DFT results

We ran HSE06 on orthorhombic CaTm₂O₄ [Pnma, no. 62] and found that its density is 7.90 g/cm³ and its energy above competing phases is 49 meV/atom.

When MnPdGe2 [Cmc21] is calculated with r²SCAN, the density is 7.36 g/cm³, the energy above competing phases is 49 meV/atom, the cohesive energy is 4.03 eV/atom and the states at Fermi level is 0.34 per eV per atom.

When amorphous Ta50Ti38Pb12 oxide is calculated with r2SCAN+rVV10 (remark: a learned potential made the glass), the density is 6.760 g/cm³, the Young's modulus is 93.5 GPa, the mean coordination of the cations is 5.80, the mean bond length is 2.044 Å and the formation energy is -3.01 eV/atom.

Experimentally, MgSiO3 (Pnma) has a density of 4107 kg/m³ (perovskite, 290 K, high-pressure phase, value at zero pressure). When orthorhombic magnesium metasilicate (MgSiO₃) [Pnma, no. 62] is calculated with r²SCAN, the density is 3.89 g/cm³, the energy above competing phases is 266 meV/atom and the cohesive energy is 5.78 eV/atom.

When tetragonal La₂AsBi [P4/mmm, no. 123] is calculated with r²SCAN, the density is 6.984 g/cm³, the mean distance to the nearest neighbour is 3.219 Å, the lattice constant a is 4.553 Å, the lattice constant c is 6.443 Å and the mean distance from the La site to its 6 nearest neighbours is 3.220 Å.

When a-(SnO₂)₀.₅₄(Ga₂O₃)₀.₂₅₅(In₂O₃)₀.₂₀₄ is calculated with r2SCAN+rVV10 (remark: a learned potential made the glass), the density is 6.28 g/cm³.

When monoclinic Sr₂MnTaO₆ [C2/m, no. 12] is calculated with r2SCAN+U, the density is 6.73 g/cm³.

When amorphous 55Al₂O₃·45SiO₂ is calculated with a learned potential, the density is 2.707 g/cm³, the number density is 80.412 atoms/nm³ and the mean coordination of the cations is 4.294.

When HgBe3O4 [Pca21] is calculated with r2SCAN+rVV10, the density is 6.89 g/cm³, the energy above competing phases is 87 meV/atom, the cohesive energy is 5.27 eV/atom and the states at Fermi level is 0.05 per eV per atom.

We ran r2SCAN+rVV10 on rhombohedral BiSb₃Te₃ [R3̄m, no. 166] and found that its density is 6.90 g/cm³, its energy above competing phases is 6 meV/atom, its cohesive energy is 2.77 eV/atom and its states at Fermi level is 0.03 per eV per atom.

When monoclinic BeZnHg₄S₂Se₄ [Cm, no. 8] is calculated with HSE06, the density is 7.072 g/cm³, the mean distance to the nearest neighbour is 2.375 Å, the lattice constant a is 7.111 Å, the lattice constant b is 12.42 Å, the lattice constant c is 6.682 Å and the β of the conventional cell is 90.28 °.

Measurements on ThSe2 (Pnma) find a density of 8.5 g/cm³. We ran r2SCAN+rVV10 on trigonal thorium diselenide (ThSe₂) [P3̄m1, no. 164] and found that its density is 6.49 g/cm³ and its cohesive energy is 5.81 eV/atom.

In the lab, Bi2O3 (bismite, P21/c) shows a density of 9200 kg/m³, or 9.2 g/cm³ (298 K). When orthorhombic bismuth oxide (Bi₂O₃) [Pbcn, no. 60] is calculated with r2SCAN+rVV10 (remark: elastically unstable), the density is 9.08 g/cm³.

We ran r2SCAN+rVV10 on amorphous 55Ga₂O₃·45MgO (remark: a learned potential made the glass) and found that its density is 4.686 g/cm³, its Young's modulus is 121.413 GPa, its mean coordination of the cations is 4.605, its mean bond length is 1.929 Å and its formation energy is -2.244 eV/atom.

We ran r2SCAN+rVV10 on amorphous 63.9SiO₂·21.1Y₂O₃·15Al₂O₃ (remark: a learned potential made the glass) and found that its density is 3.512 g/cm³, its Young's modulus is 93.553 GPa, its mean coordination of the cations is 4.923, its mean bond length is 1.958 Å and its formation energy is -3.304 eV/atom.

When tetragonal AcInOSe₂ [P4/nmm, no. 129] is calculated with HSE06, the density is 7.055 g/cm³, the mean distance to the nearest neighbour is 2.504 Å, the lattice constant a is 4.226 Å, the lattice constant c is 13.60 Å and the mean distance from the Se site to its first shell of neighbours is 2.542 Å.